We ran DFT (r2SCAN) on Al2AsSb in P-4m2 and found that its cell volume (4 atoms) is 104.2 Å³. When Al2InPt9 in P-3m1, no. 164 is calculated with DFT (PBEsol), the cell volume (Z = 1) is 180.2 Å³. We ran MACE-MPA-0 (machine-learned potential) on LaPt4Zn in Cmmm, no. 65 and found that its cell volume is 224.2 Å³ and its number of formula units Z is 2. We ran PET-OMAD-S (machine-learned potential) on Au8Pd2Y in C2/m, no. 12 and found that its cell volume is 377.0 Å³ and its number of formula units Z is 2. When TiTa5Ru6 in P2/m is calculated with MACE-MPA-0 (machine-learned potential), the cell volume is 189.7 Å³ and the number of atoms in the cell is 12. When Cd2S5Zn3 in Cm, no. 8 is calculated with DFT (r2SCAN), the cell volume (20 atoms) is 433.8 Å³. When La2Cr2O3Te2 in I4/mmm is calculated with DFT (PBEsol) (remark: not the ground state), the cell volume (18 atoms) is 328.1 Å³. When BeF2Li2O in R3m, no. 160 is calculated with PBE0, the cell volume (hexagonal axes, 36 atoms) is 270.7 Å³. We ran r²SCAN+SOC on Ca3Cd2 in P-3m1 and found that its cell volume (Z = 1) is 162.8 Å³. We ran DFT (r2SCAN) on Co2RhNi3Mg6 in Immm and found that its cell volume (Z = 2) is 329.3 Å³. When Rb4S4Se in P-43m, no. 215 is calculated with DFT (PBE), the cell volume (Z = 1) is 317.8 Å³. When Cu2Si in C2/m is calculated with DFT (r2SCAN), the cell volume (Z = 4) is 146.5 Å³ and the volume per atom is 12.21 Å³. We ran DFT (PBEsol) on Nb5Ag3 in C2/m and found that its cell volume (16 atoms) is 276.1 Å³. We ran DFT (PBEsol) on Zr3Au4 in R-3 and found that its cell volume (hexagonal axes, 42 atoms) is 801.6 Å³. We ran HSE06+D3 on Bi4S3Se3 in R3m, no. 160 and found that its cell volume (hexagonal axes) is 782.1 Å³ and its number of formula units Z is 3. We ran DFT (PBE) on GeHfIr2 in P6_3/mmc, no. 194 and found that its cell volume (Z = 2) is 135.0 Å³. We ran DFT (PBEsol) on ilmenite-type ZnSiO3 in R-3 and found that its cell volume (hexagonal axes, Z = 6) is 269.9 Å³ and its volume per atom is 8.997 Å³. When SiZn4 in I4/m, no. 87 is calculated with HISS, the cell volume is 149.7 Å³ and the number of formula units Z is 2. When LaOs2Si2 in I4/mmm, no. 139 is calculated with DFT (r2SCAN), the cell volume is 179.6 Å³ and the number of atoms in the cell is 10. We ran DFT (PBE) on Pd6Ge2Si in P-6 and found that its cell volume is 136.7 Å³, its number of atoms in the cell is 9 and its volume per atom is 15.19 Å³. We ran r²SCAN+rVV10 on Ba3Po2ScSe3 in P6_3/mcm, no. 193 and found that its cell volume is 587.9 Å³ and its number of formula units Z is 2. We ran r²SCAN+rVV10 on Ce2Se3Te in Pma2, no. 28 and found that its cell volume is 318.5 Å³, its number of formula units Z is 2 and its volume per atom is 26.54 Å³. When SnGeS3 in P21/c is calculated with DFT (r2SCAN), the cell volume (Z = 4) is 534.2 Å³. When AgNi2Sn in Fm-3m is calculated with revPBE, the cell volume (Z = 4) is 244.4 Å³.